{"compound": "(11-20)-oriented InAu2Sb surface", "space_group": "R-3m", "system": "film thickness 6.3 Å", "method": "HSE", "remark": "doubtful: it includes the strain energy of another functional's geometry", "specific surface energy [J/m^2]": 0.62}
{"compound": "ordered Sn0.5Ge2Si0.5N4", "space_group": "Pm", "system": "strained +5.4% in shear between [100] and [010]", "method": "mBJ", "calculated VBM–CBM gap [eV]": 3.22}
{"compound": "LaPd6Sn4", "space_group": "P-6m2", "method": "r²SCAN", "electric field gradient Vzz at La [×10²¹ V/m²]": -5.32, "La quadrupolar asymmetry parameter ηQ": 0.00, "magnitude of CQ(La) [MHz]": 26.5, "highest zero-field quadrupole resonance frequency of the La nuclei [MHz]": 5.68}
{"compound": "NiMn5N5", "space_group": "C2/m", "method": "r²SCAN", "K0 [GPa]": 174}
{"compound": "polar orthorhombic HfO2", "system": "Cr diffusing interstitially, q = 0, unpaired electrons: 2", "method": "RPA+ on HSE06's orbitals", "remark": "If the spin changes on the way, to 4 unpaired electrons, the barrier in r2SCAN could be as low as 1.75 eV; If the spin changes on the way, to 4 unpaired electrons, the barrier in HSE06 could be as low as 1.60 eV; this method missed its lab check", "Em along [0 0 1] [eV]": 2.49}
{"compound": "two-layer pseudowollastonite (CaSiO3)", "space_group": "C2/c", "system": "P replacing Si (P_Si), 4e site (0, 0.84, 0.25)", "method": "HSE", "(−/+) defect level above the top of the valence band [eV]": 4.88, "(−/+) defect level below the bottom of the conduction band [eV]": 1.66}
{"compound": "Ba3Mg7Ga4", "space_group": "C2/m", "method": "r²SCAN", "DOS at the Fermi level [per eV per atom]": 0.53}
{"compound": "stannite Cu2ZnSiTe4", "space_group": "I-42m", "method": "a fit to the RPA's screening (on r2SCAN's bands)", "screening parameter [Å⁻¹]": 1.19}
{"compound": "MgAgAu2", "space_group": "Fm-3m", "method": "r²SCAN", "remark": "elastically unstable", "volumetric mass density [g/cm^3]": 12.5}
{"compound": "CoPd3Ge2Si2", "space_group": "P4mm", "method": "GGA-PBEsol", "cell volume per atom [Å³ per atom]": 13.9}
{"compound": "Ga4AlBP6", "space_group": "P3m1", "method": "GGA-PBEsol", "lowest optical-branch frequency at the BZ center (negative for an imaginary mode) [cm-1]": 52.10}
{"compound": "Mn2FeS3", "space_group": "P4/nmm", "system": "double counting: fixed, bands: pbesol, kelvin: 600", "method": "PBEsol+DMFT at 600 K with a fixed double counting", "minimum of the magnetic-ion character at the VBM and at the CBM (DMFT, 0 if gapless or if the gap is set by a wide band) [%]": 0.00, "average long-lived magnetic moment of the Mn atoms from DMFT [μB]": 4.08}
{"compound": "NaPtF5", "space_group": "C2/c", "method": "r²SCAN", "Eg (r2SCAN, no SOC) [eV]": 0.88}
{"compound": "Cmcm Nb2B3(010) on Pnma Ca2Ge(100)", "method": "r2SCAN+rVV10", "smallest cross-interface atomic separation [Å]": 2.59, "dipole-induced potential shift at the interface [eV]": 2.57}
{"compound": "L12 Pt3Ag", "space_group": "Pm-3m", "method": "HSEsol", "lowest optical-branch frequency at the BZ center (negative for an imaginary mode) [cm-1]": 130.7}
{"compound": "NaLaCoWO6", "space_group": "P2_1", "method": "r2SCAN+U and HSE06", "remark": "signs depend on the cell's orientation", "e34 component of the piezoelectric stress tensor [C/m2]": -0.35, "e36 component of the piezoelectric stress tensor [C/m2]": -0.02}
{"compound": "HfSe2", "space_group": "P-3m1", "method": "DD-r2SCANH with spin-orbit coupling", "DD-r2SCANH minimum direct gap minus fundamental gap [eV]": 1.08}
{"compound": "LaCoGa2", "space_group": "Cmcm", "method": "r²SCAN", "CIELAB lightness L*": 78, "redness (a*)": -2, "colour coordinate b*": 3, "chroma in the CIE L*a*b* colour space": 3}
{"compound": "Ag3Au4Sn", "space_group": "I4/mmm", "system": "119Sn Mössbauer spectrum", "method": "r²SCAN", "δIS (Sn, rel. to CaSnO3 or SnO2) [mm/s]": 2.17, "quadrupole splitting ΔEQ of Sn [mm/s]": -0.22, "electric field gradient Vzz at Sn [×10²¹ V/m²]": 2.62, "Sn quadrupolar asymmetry parameter ηQ": 0.00}
{"compound": "CsZnScTe3", "space_group": "Cmcm", "method": "r2SCAN+rVV10", "electric field gradient Vzz at Cs [×10²¹ V/m²]": 5.09, "Cs quadrupolar asymmetry parameter ηQ": 0.30, "magnitude of CQ(Cs) [MHz]": 0.422, "highest zero-field quadrupole resonance frequency of the Cs nuclei [MHz]": 0.090, "electric field gradient Vzz at Zn [×10²¹ V/m²]": -2.04, "Zn quadrupolar asymmetry parameter ηQ": 0.75}
{"compound": "Ge2BiSbSe5", "space_group": "Cm", "system": "+1% uniaxial strain along [100]", "method": "MGGAC", "calculated minimum direct band gap [eV]": 0.645}
{"compound": "LaScAu", "space_group": "P4/nmm", "method": "r²SCAN", "La-5d N(EF) per eV per La atom": 0.95, "La-4f N(EF) per eV per La atom": 0.10, "Sc-3d N(EF) per eV per Sc atom": 0.90, "Au-5d N(EF) per eV per Au atom": 0.048}
{"compound": "Hf2NiP", "space_group": "P-1", "system": "Se substituting for P, 1 in 8", "method": "GGA-PBEsol", "energy of substitution [eV]": 0.89}
{"compound": "Cs3Ag3Ta2S8", "space_group": "C2", "method": "r2SCAN+rVV10", "Cs 5p PDOS per atom integrated over occupied states": 6.0, "mean energy of the filled cesium 5p states measured from the valence band edge [eV]": -7.86, "Ag 4d PDOS per atom integrated over occupied states": 9.7, "mean energy of the filled silver 4d states measured from the valence band edge [eV]": -3.51, "Ta 5d PDOS per atom integrated over occupied states": 3.8, "S 3p PDOS per atom integrated over occupied states": 4.7}